[r2SCAN] La4Mg2Y (space group R-3m, #166): real relative permittivity (n² − k²) at 633 nm = -12, imaginary part of the dielectric function at 633 nm = 21
[r²SCAN+rVV10] Br6Ge2RbTl (space group C2/c, #15): cell volume per atom = 34.0 Å³/atom
[r²SCAN+rVV10 and r²SCAN] K2Se2 (space group P-62m): maximum longitudinal piezoelectric stress coefficient = 0.03 C m⁻², largest longitudinal piezoelectric modulus d = 1.9 pC/N, maximum shear piezoelectric coefficient d = 3.7 pC/N, hydrostatic d coefficient magnitude = 0.0 pC/N, maximum longitudinal piezoelectric voltage coefficient = 45.1 mV m/N, largest electromechanical coupling k_t² = 0.1 %
[r2SCAN] IrTi6Zn (space group Pm-3, #200): Ti magnetic moment = 0.45 μB, Ir magnetic moment = -0.07 μB
[r2SCAN] Nb2Ta5Ti (space group I4/mmm, #139): unscreened Drude plasma frequency ħω_p = 7.34 eV, lowest of the three principal unscreened plasma energies = 7.28 eV, energy of the lowest-lying plasmon = 13.86 eV, localized surface plasmon resonance quality factor −ε1/ε2 at 633 nm = 0.57, αs (opaque sample) = 32 %, daylight transmittance of a 10 nm film = 40 %
[r2SCAN] CrLu2O8Th (space group P-42m, #111): ρ = 7.94 g/cc, ΔE vs. competing phases = 16 meV per atom, cohesive energy (E_coh) = 6.66 eV per atom
[HSE06] α-quartz SiO2 (space group P3221), Mg on Si's site next to S on O's site (remark: Mg_Si–S_O(+3) has rearranged away from the named sites; Mg_Si–S_O(+3) may not be converged; the host may rearrange around Mg_Si–S_O(+3); shallow levels aren't counted): highest stable charge state = 3 e
[r2SCAN] CaNiZn (space group Pnma, #62): formation energy per atom = -0.21 eV per atom
[r²SCAN+rVV10] P3221 SiO2(10-10) on I-42d CuBS2(101): work per unit area to separate the interface into two free surfaces = 1.78 J m⁻², shortest distance across the interface = 1.41 Å, interfacial dipole = 2.46 eV
[r²SCAN+U] CaMnO6Ru (space group P312, #149): unscreened Drude plasma frequency ħω_p = 0.72 eV, lowest of the three principal unscreened plasma energies = 0.59 eV, energy of the lowest-lying plasmon = 0.52 eV, width of the transparency window above the plasmon = 0.94 eV, αs (opaque sample) = 74 %, daylight transmittance of a 10 nm film = 51 %
[r²SCAN+rVV10] Br6CsTl3 (space group P21/c, #14): nearest-neighbour Tl–Br distance = 2.74 Å, nearest-neighbour Cs–Br distance = 3.46 Å
[r2SCAN] Zr2TiNiPd3As4 (space group Pm): electronic DOS at the Fermi energy = 0.13 per eV per atom